DFT results

Formula, Symmetry, System, Method, Wave-like tunneling fraction of κ_L at room temperature from the Boltzmann transport equation with a machine learning potential [%], Fractional four-phonon scattering rate Γ_4/Γ_tot of heat-carrying phonons at room temperature from the Boltzmann transport equation (BTE) using an ML interatomic potential [%], "Mean free path above which phonons carry half of the heat at room temperature (Boltzmann transport, machine-learned potential) [nm]", Lattice thermal conductivity along the a axis at room temperature from the Boltzmann transport equation with a machine learning interatomic potential [W m⁻¹ K⁻¹], Lattice thermal conductivity along the b axis at room temperature from the Boltzmann transport equation with a machine-learning potential [W m⁻¹ K⁻¹], Lattice thermal conductivity along [001] at room temperature obtained by solving the BTE with MLIP force constants [W m⁻¹ K⁻¹]
Sn2TiBa2O8, "C2/m, No. 12", temperature: 300, "Boltzmann equation in PET-MAD, on a structure that the potential relaxed and DFT didn't", 7.67, 5.3, 42.2, 3.43, 4.76, 4.84
BaBe2PdTe4, Pmmm, temperature: 300, "Boltzmann equation in PET-MAD, on a structure that the potential relaxed and DFT didn't", 1.46, 8.5, 29.7, 8.97, 6.03, 2.78